Computed values

Compound  Space group  System  Method  Remark  Result
Sr2FeO3  Immm, no. 71  T/K = 300  r2SCAN+U  -  phonon thermal conductivity 6.8 W m⁻¹ K⁻¹; isotopically pure κ_ph 6.8 W m⁻¹ K⁻¹; lattice thermal conductivity including grain-boundary scattering (100 nm grains) 4.7 W m⁻¹ K⁻¹; lattice heat diffusivity 2.8 mm²/s; ρc_v 2.39 MJ/(m³ K); anharmonic linewidth/frequency (heat-capacity-weighted, %) 2.7
CoSnO3  R-3  at 300 K  r2SCAN+U  -  phonon thermal conductivity 11 W m⁻¹ K⁻¹; isotopically pure κ_ph 11 W m⁻¹ K⁻¹; lattice thermal conductivity including grain-boundary scattering (100 nm grains) 6.0 W m⁻¹ K⁻¹; lattice heat diffusivity 4.0 mm²/s; ρc_v 2.81 MJ/(m³ K); anharmonic linewidth/frequency (heat-capacity-weighted, %) 1.6
SrTiTeO6  P312, no. 149  T/K = 600  DFT (r2SCAN)  -  lattice thermal conductivity (κ_l) along [100] 3.5 W m⁻¹ K⁻¹; lattice thermal conductivity along the b axis 3.5 W m⁻¹ K⁻¹; κ_L along c 2.0 W m⁻¹ K⁻¹
Cd2BeO3  Cmc2_1, no. 36  T/K = 300  DFT (r2SCAN)  -  phonon thermal conductivity 5.7 W m⁻¹ K⁻¹; isotopically pure κ_ph 5.8 W m⁻¹ K⁻¹; lattice thermal conductivity including grain-boundary scattering (100 nm grains) 3.4 W m⁻¹ K⁻¹; lattice heat diffusivity 2.2 mm²/s; ρc_v 2.59 MJ/(m³ K); anharmonic linewidth/frequency (heat-capacity-weighted, %) 2.5
Pr3Si2O7Cl3  P2_1, no. 4  T/K = 300  DFT (r2SCAN)  -  lattice thermal conductivity (κ_l) along [100] 1.7 W m⁻¹ K⁻¹; lattice thermal conductivity along the b axis 1.2 W m⁻¹ K⁻¹; κ_L along c 1.5 W m⁻¹ K⁻¹
Cu2Cr3GeS8  R-3m, no. 166  T/K = 300  DFT (r2SCAN)  metallic, and in good metals electrons carry most of the heat; the lattice part leaves out scattering by electrons, so may be too high  phonon thermal conductivity 13 W m⁻¹ K⁻¹; isotopically pure κ_ph 13 W m⁻¹ K⁻¹; lattice thermal conductivity including grain-boundary scattering (100 nm grains) 5.1 W m⁻¹ K⁻¹; lattice heat diffusivity 6.1 mm²/s; ρc_v 2.13 MJ/(m³ K); anharmonic linewidth/frequency (heat-capacity-weighted, %) 1.2
CaAlAsO  P6_3mc, no. 186  T/K = 600  DFT (r2SCAN)  -  phonon thermal conductivity 4.4 W m⁻¹ K⁻¹; isotopically pure κ_ph 4.4 W m⁻¹ K⁻¹; lattice thermal conductivity including grain-boundary scattering (100 nm grains) 3.4 W m⁻¹ K⁻¹; lattice heat diffusivity 2.1 mm²/s; ρc_v 2.13 MJ/(m³ K); anharmonic linewidth/frequency (heat-capacity-weighted, %) 3.1
BiCoO(PO4)  P2_1/c, no. 14  T/K = 300  r2SCAN+U  -  lattice thermal conductivity (κ_l) along [100] 2.4 W m⁻¹ K⁻¹; lattice thermal conductivity along the b axis 2.1 W m⁻¹ K⁻¹; κ_L along c 2.5 W m⁻¹ K⁻¹